Simulation summary

ordered Ba<sub>0.75</sub>Sr<sub>0.25</sub>O (space group Pm-3m) by DFT-LDA (remark: doubtful: the cell and its end members may not have kept one structure) → mixing energy relative to SrO and BaO in the Fm-3m structure 40.55 meV/atom